Simulation summary

Task: estimate the r2SCAN+rVV10 result for P63/mmc WSe2(0001) on Cm AlGa3N4(010) [wurtzite (11-20)].
Answer: work of separation W_sep 0.38 J/m^2, shortest interatomic distance across the interface 3.10 Å and dipole-induced potential shift at the interface -0.32 eV

Q: What does r2SCAN+rVV10 give for Pnma SrIn2O4(001) on Ia-3 Sc2O3(100)?
A: The work of separation W_sep is 1.97 J/m^2, the shortest interatomic distance across the interface is 1.96 Å and the dipole-induced potential shift at the interface is 0.59 eV.

Q: What does r2SCAN+rVV10 give for cubic ZrN(100) grown on tetragonal FeNi(001)?
A: The work of separation W_sep is 3.09 J/m^2, the shortest interatomic distance across the interface is 2.15 Å and the contact potential difference Φ(film) − Φ(substrate) is -2.44 eV.

Task: estimate the r2SCAN+rVV10 result for X1-La2SiO5(010) grown on rhombohedral MoS2(0001).
Answer: work of separation W_sep 0.35 J/m^2, shortest interatomic distance across the interface 2.60 Å and dipole-induced potential shift at the interface -0.21 eV

Task: estimate the r2SCAN+rVV10 result for tetragonal Ca4Sb2O(001) grown on cubic AlAs(110).
Answer: work of separation W_sep 0.445 J/m^2, shortest interatomic distance across the interface 2.84 Å and dipole-induced potential shift at the interface -0.835 eV

Q: What does r2SCAN+rVV10 give for AgMg(110) on top of Ti-terminated aluminium diboride-type TiB2(0001)?
A: The work of separation W_sep is 3.11 J/m^2, the interfacial work of adhesion (bounded above by 2γ of the metal) is 2.18 J/m^2, the angle of contact is 0 deg and the interlayer distance at the interface is 2.39 Å.

Q: What does r2SCAN+rVV10 give for rhombohedral Bi3Se4(0001) grown on β-PbF2(111) (remark: this method failed a lab check: work of separation)?
A: The work of separation W_sep is 0.335 J/m^2.

Q: What does r2SCAN+rVV10 give for monoclinic HfSe3(101) grown on tetragonal Pr2O2Te(101)?
A: The work of separation W_sep is 0.57 J/m^2, the shortest interatomic distance across the interface is 3.03 Å and the dipole-induced potential shift at the interface is 2.04 eV.

Q: What does r2SCAN+rVV10 give for tetragonal MnF2(100) grown on cubic SiGe(110)?
A: The work of separation W_sep is 1.01 J/m^2, the shortest interatomic distance across the interface is 1.67 Å and the dipole-induced potential shift at the interface is -0.511 eV.

Q: What does r2SCAN+rVV10 give for cubic TaN(100) grown on cubic Laves phase ScNi2(100)?
A: The work of separation W_sep is 3.06 J/m^2, the shortest interatomic distance across the interface is 1.87 Å and the contact potential difference Φ(film) − Φ(substrate) is -0.71 eV.

Q: What does r2SCAN+rVV10 give for CsCl-type PrHg(110) grown on cubic Cu3NbSe4(110) (remark: this method failed a lab check: work of separation)?
A: The work of separation W_sep is 1.31 J/m^2.

Task: estimate the r2SCAN+rVV10 result for trigonal ZrTe2(0001) grown on fluorite-type HgF2(111) (remark: this method failed a lab check: work of separation).
Answer: work of separation W_sep 0.582 J/m^2

Task: estimate the r2SCAN+rVV10 result for hexagonal Ti(0001) grown on tetragonal CdZnTe2(100) [zincblende (110)] (remark: this method failed a lab check: work of separation).
Answer: work of separation W_sep 2.23 J/m^2

Q: What does r2SCAN+rVV10 give for hexagonal MoTe2(0001) grown on rhombohedral CrGeTe3(0001)?
A: The work of separation W_sep is 0.30 J/m^2, the shortest interatomic distance across the interface is 3.90 Å and the dipole-induced potential shift at the interface is -0.06 eV.

Q: What does r2SCAN+rVV10 give for cubic CaO(100) grown on orthorhombic Ca2SnO4(101)?
A: The work of separation W_sep is 0.923 J/m^2, the shortest interatomic distance across the interface is 2.22 Å and the dipole-induced potential shift at the interface is -0.387 eV.

Q: What does r2SCAN+rVV10 give for cubic NdB6(111) grown on hexagonal WC(10-10), coincidence cell 4?
A: The work of separation W_sep is 3.13 J/m^2, the shortest interatomic distance across the interface is 1.54 Å and the contact potential difference Φ(film) − Φ(substrate) is -1.36 eV.